Task: estimate the DFT-r2SCAN result for WTi2P2 (P4/mbm, #127).
Answer: conventional cell volume 140.7 Å³ and number of atoms in the cell 10

Task: estimate the DFT-PBEsol result for ordered W0.5Mo0.5O3 (P4/nmm, #129).
Answer: volume of the conventional unit cell 223.2 Å³, number of atoms in the cell 16 and volume per atom 13.95 Å³

Task: estimate the MACE-MPA-0 (machine-learned potential) result for SnMn3 (P63/mmc, #194).
Answer: cell volume V 111.3 Å³ and number of formula units Z 2

Q: What does DFT-PBEsol give for PdPtCo2 (Pmmm, #47)?
A: The volume of the unit cell (4 atoms) is 51.20 Å³ and the volume per atom is 12.80 Å³.

Q: What does MACE-MPA-0 (machine-learned potential) give for NiRuCu2 (I4/mmm)?
A: The unit-cell volume is 98.56 Å³ and the number of atoms in the cell is 8.

Q: What does DFT-PBEsol give for RuB2 (Pmmn, #59)?
A: The cell volume V (6 atoms) is 53.04 Å³.

Task: estimate the SevenNet-0 (machine-learned potential) result for BaIrF6 (R-3m).
Answer: volume of the conventional unit cell (hexagonal axes, 24 atoms) 373.9 Å³ and volume per atom 15.58 Å³

Q: What does DFT-PBEsol give for AlW2V3 (P4/mmm, #123)?
A: The unit cell volume (6 atoms) is 85.05 Å³.